| Formula | Space group | Theory | Result |
|---|---|---|---|
| anti-CdI2-type Ti2O | P-3m1, trigonal | MS-B86bl | conventional cell volume (Z = 1) 36.94 Å³ |
| SnMg2S3 | Immm, orthorhombic | PBE+D3(BJ) | conventional cell volume 241.4 Å³; number of atoms in the cell 12 |
| Mo3Ta2Nb | Amm2, orthorhombic | HISS | conventional cell volume (12 atoms) 198.0 Å³; volume per atom 16.50 Å³ |
| HfBiSrKO6 | F-43m, cubic | r2SCAN meta-GGA | conventional cell volume (Z = 4) 565.2 Å³; volume per atom 14.13 Å³ |
| HfZr2S2Se4 | P3m1, trigonal | rev-vdW-DF2 | conventional cell volume (9 atoms) 217.0 Å³ |
| perovskite TiFeO3 | - | r2SCAN+U | conventional cell volume 202.8 Å³; number of atoms in the cell 20; volume per atom 10.14 Å³ |
| WZ GaAs | - | r2SCAN+D4 | conventional cell volume 89.91 Å³; number of formula units Z 2; volume per atom 22.48 Å³ |
| NbScCa2O6 | Fm-3m, cubic | DFT-LDA | conventional cell volume 490.5 Å³; number of atoms in the cell 40 |
| SnRhNd | P-62m, hexagonal | DFT (PBE) | conventional cell volume 203.3 Å³; number of atoms in the cell 9 |
| 4H-Au | - | PET-OMat-S (machine-learned potential) | conventional cell volume (4 atoms) 71.84 Å³ |
| Al3LaSi3 | R-3, rhombohedral | HSEsol | conventional cell volume (hexagonal axes) 940.0 Å³; number of formula units Z 6 |
| In3GaAl2As6 | P3m1 | DFT (PBEsol) | conventional cell volume 304.8 Å³; number of atoms in the cell 12; volume per atom 25.40 Å³ |
| CoMgSrF6 | P-31c, trigonal | PBE+U | conventional cell volume 260.3 Å³; number of atoms in the cell 18 |
| NbScMg2O6 | Fm-3m, cubic | SCAN+rVV10 | conventional cell volume (40 atoms) 496.7 Å³; volume per atom 12.42 Å³ |
| IrNaRb2O6 | Fm-3m, cubic | r2SCAN meta-GGA | conventional cell volume (Z = 4) 601.1 Å³; volume per atom 15.03 Å³ |
| Al2Hf4CF | P-3m1, trigonal | MS-PBEl | conventional cell volume (Z = 1) 133.9 Å³ |